Simulation summary

Ba2SiTe4 (No. 11); r²SCAN+rVV10; E_form: -1.28 eV atom⁻¹
Mo2CSi (No. 187); PBE; E_form: -0.12 eV atom⁻¹
Ca2SbI (No. 166); r²SCAN+rVV10; E_form: -1.48 eV atom⁻¹
SrTcRhSi2 (No. 129); PBEsol; E_form: -0.67 eV atom⁻¹
CsRuO3 (P63/mmc); r²SCAN+rVV10; E_form: -1.44 eV atom⁻¹
AuIn2 (No. 225); PBE; E_form: -0.25 eV atom⁻¹; vs observed: formation enthalpy = -18 kcal/mol (298.15 K)
La2SbAs2 (No. 129); r2SCAN; E_form: -1.35 eV atom⁻¹
cubic Laves phase LuIr2; r2SCAN; E_form: -0.88 eV atom⁻¹
BaMg2Ag4Si2 (P4/mmm); r2SCAN; E_form: -0.24 eV atom⁻¹
NaTi2Cl6 (No. 12); r²SCAN+U+rVV10; E_form: -1.95 eV atom⁻¹
SnPtS4 (No. 156); PBE+D3(BJ); E_form: -0.48 eV atom⁻¹
Re2B (No. 62); PBE; E_form: -0.21 eV atom⁻¹
VMnCoGa (F-43m); r2SCAN; E_form: -0.19 eV atom⁻¹
magnesite (MgCO3); r2SCAN; E_form: -2.21 eV atom⁻¹; vs observed: formation enthalpy = -1095.8 kJ/mol (298 K)
TiO(C2O4) (Imm2); r²SCAN+D4; E_form: -1.86 eV atom⁻¹
CuBr (No. 63); r²SCAN+rVV10; E_form: -0.28 eV atom⁻¹; vs observed: CuBr (F-43m): formation enthalpy = -104.6 kJ/mol (298 K)
ordered Ba0.5Sr0.5TaO3 (No. 225); r2SCAN; E_form: -3.13 eV atom⁻¹
CoRuAl2 (No. 123), 1:1 superlattice; PBE; E_form: -0.61 eV atom⁻¹
HfIr (No. 123); r2SCAN; E_form: -0.96 eV atom⁻¹; vs observed: HfIr (phase not stated): formation enthalpy = -196.1 kJ/mol (crystal structure not reported)
Cs2LaYS4 (No. 166); r2SCAN; E_form: -2.15 eV atom⁻¹
Ba4FeO5 (Pmmm); HSE06; E_form: -2.39 eV atom⁻¹
K2NaBi (No. 194); r²SCAN+rVV10; E_form: -0.53 eV atom⁻¹
UNi2P2 (No. 139); r2SCAN; E_form: -0.90 eV atom⁻¹
Th2O2Te (No. 139); r²SCAN+rVV10; E_form: -2.93 eV atom⁻¹